DFT results

Formula  Symmetry  Method  Calculated minimum direct energy gap less the fundamental gap with the dielectric-dependent range-separated hybrid DD-RSH-CAM [eV]
Ge1 Li2 S4 Tl2  C222  DD-RSH-CAM with spin-orbit coupling  0.11
Be2 N6 Si3 Zn1  C222  DD-RSH-CAM with spin-orbit coupling  0.20